DFT results

Au<sub>3</sub>As<sub>2</sub>F<sub>18</sub> [P2<sub>1</sub>/c] / r2SCAN+rVV10 / net magnetic moment: 0.00 μB per formula unit
ZnCu<sub>2</sub>GeSe<sub>2</sub>S<sub>2</sub> [C2] / DFT (r2SCAN) / net magnetic moment: 0.00 μB per formula unit
Zr<sub>8</sub>Cr<sub>8</sub>PbAg<sub>7</sub>S<sub>32</sub> [Fmm2] / DFT (r2SCAN) (remark: the magnetic order is undecided) / net magnetic moment: 0.55 μB per formula unit
AlPtO<sub>2</sub> [P6<sub>3</sub>/mmc] / DFT (r2SCAN) / net magnetic moment: 0.00 μB per formula unit
GeCr<sub>2</sub>VSe<sub>2</sub>S<sub>4</sub> [P1] / DFT-PBEsol (remark: another spin order may be lower) / net magnetic moment: 7.23 μB per formula unit
MoBP [P6<sub>3</sub>/mmc] / DFT (r2SCAN) / net magnetic moment: 0.00 μB per formula unit
Ti<sub>6</sub>O<sub>13</sub>H<sub>2</sub> [C2/m] / DFT (r2SCAN) / net magnetic moment: 0.00 μB per formula unit
NbW<sub>2</sub>VS<sub>8</sub> [Pmm2] / PBE+D3(BJ) (remark: other calculations of this phase find no net moment) / net magnetic moment: 1.24 μB per formula unit
Pb6InTe8 [R-3] / r2SCAN+rVV10 / net magnetic moment: 0.00 μB per formula unit
InAuTe<sub>2</sub> [I-42d] / r2SCAN+rVV10 / net magnetic moment: 0.00 μB per formula unit
Pu2Rh2Bi [P4/mbm] / r2SCAN+rVV10 (remark: the magnetic order is undecided) / net magnetic moment: 0.00 μB per formula unit
Ni<sub>3</sub>CoHf<sub>2</sub>Si<sub>4</sub> [C222] / LAK (remark: another spin order may be lower) / net magnetic moment: 1.50 μB per formula unit
Sn<sub>2</sub>Mn<sub>2</sub>La [I4/mmm] / hybrid DFT (HSE06) / net magnetic moment: 0.00 μB per formula unit
IO3 [P-1] / optB88-vdW / net magnetic moment: 0.00 μB per formula unit
V<sub>3</sub>MnHgO<sub>10</sub> [C2/m] / PBE+U (remark: another spin order may be lower) / net magnetic moment: 3.0 μB per formula unit
pyrargyrite Ag<sub>3</sub>SbS<sub>3</sub> / HSE06+D3 / net magnetic moment: 0.00 μB per formula unit
Al<sub>4</sub>CdP<sub>4</sub>S [I-4] / DFT (r2SCAN) / net magnetic moment: 0.00 μB per formula unit
FeYB [P4/nmm] / DFT (r2SCAN) (remark: the magnetic order is undecided) / net magnetic moment: 1.63 μB per formula unit
Nb<sub>2</sub>S<sub>3</sub> [P2<sub>1</sub>/m] / r2SCAN+rVV10 / net magnetic moment: 0.00 μB per formula unit
SiHBr [P2<sub>1</sub>/m] / rev-vdW-DF2 / net magnetic moment: 0.00 μB per formula unit
Gd<sub>2</sub>S<sub>3</sub> [I-42d] / r2SCAN+rVV10 / net magnetic moment: 0.00 μB per formula unit
GaInTe<sub>3</sub> [Cc] / DFT (r2SCAN) / net magnetic moment: 0.00 μB per formula unit
SnMn<sub>3</sub> [P6<sub>3</sub>/mmc] / DFT-PBE (remark: other calculations of this phase find no net moment) / net magnetic moment: 5.19 μB per formula unit
BiCaK [F-43m] / DFT (r2SCAN) / net magnetic moment: 0.00 μB per formula unit